Simulation summary

* K3Al2Sb3 in Cmcm, No. 63: r2SCAN+rVV10 distance to the convex hull 0.0 meV per atom, energy of cohesion 2.85 eV/atom, crystal density 3.29 g/cm³, ΔHf (incl. SOC) -0.523 eV/atom
* largely disordered Al3Zr gate on a-Al2O3, with 7 interfacial O atoms per nm²: r2SCAN with HSE06 band edges (remark: a learned potential made the glass; doubtful) Schottky barrier height for holes 5.106 eV
* La7Ti8O24 in R32, double counting: following, bands: r2scan, kelvin: 600, wavelength: 633: r2SCAN+DMFT at 600 K with no U on the anions, paramagnetic, from the conductivity under 0.5 eV plasma energy ħω_p from σ1(ω) below 0.5 eV in dynamical mean-field theory 2.47 eV
* Fe2Rh5Cu in I4/mmm, No. 139: r2SCAN + spin-orbit coupling mL(Cu) with spins along the c direction 0.008 Bohr magnetons
* GdCo3Ga2 in P6/mmm, No. 191: r2SCAN crystal density 8.76 g/cm³
* Al34(NH)4(NH2)N31 in Cm, No. 8, point defect V_N: the study of a defect in HSE06 (on r2SCAN's structures) EC − ED (HSE06) 1.84 eV, distance of the deepest anion-vacancy transition level from the closest band edge in HSE06 1.84 eV
* La2ScRhO6 in P21/c, No. 14, electrons in the conduction band: HSE06 + spin-orbit coupling thermopower S with 1e+18 carriers/cm³ at 900 K -782 uV/K, thermopower S with 1e+19 carriers/cm³ at 900 K -583 uV/K, thermopower S with 1e+20 carriers/cm³ at 900 K -386 uV/K, thermopower S with 1e+21 carriers/cm³ at 900 K -193 uV/K
* LiGaW2O8 in P2/c, N on O's site, site 4g at 0.39 0.12 0.91: HSE06 (remark: further charges may be stable) acceptor ionization energy (0/-) 1.95 eV, (0/-) defect level below the bottom of the conduction band 2.73 eV
* (1 0 0) Y2Pt2In surface in P4/mbm, No. 127, terminated by a half layer of In, with Pt beneath: r2SCAN direction-averaged surface stress (tensile positive) 0.7 N/m
* 1T'-TaTe2: r2SCAN+rVV10 sliding barrier ΔE_slide 3.79 meV/Å^2, sliding barrier ΔE_slide (larger value if there are two inequivalent gaps) 3.79 meV/Å^2
* IrPdPt6 in P4/mmm: r2SCAN Ir–Pt nearest-neighbor distance 2.76 angstrom, nearest-neighbour spacing d(Pt–Pt) 2.76 angstrom, Pd–Pt nearest-neighbor distance 2.78 angstrom
* YAuOSe in P4/nmm: r2SCAN heat of formation -2.01 eV/atom
* La2SnF8 in C2/m, No. 12, neutral point defect V_F, site 4i at 0.47 0 0.22, F-rich: r2SCAN (remark: Another defect let the crystal relax to a form that is 4 meV per atom lower, so the crystal is unstable at 0 K) defect formation energy 5.34 eV
* NaDySe2 in R-3m: r2SCAN+rVV10 electron effective mass for density of states calculations 1.3 mₑ, effective density of states for electrons at T = 300 K 3.7e+19 cm⁻³, spacing of the two lowest CBs 2.45 eV, mh* 0.75 mₑ, valence band DOS mass 1.5 mₑ, Nv at 300 K 4.5e+19 cm⁻³
* Ba2Zn4In3Al in P-4m2, No. 115: r2SCAN wavelength of the reflectance dip 490 nm, reflectivity at the bottom of the spectral dip 53 %
* NbNi15Sn4 in P4/mmm: r2SCAN D(EF) with spin-orbit interaction 0.20 per eV per atom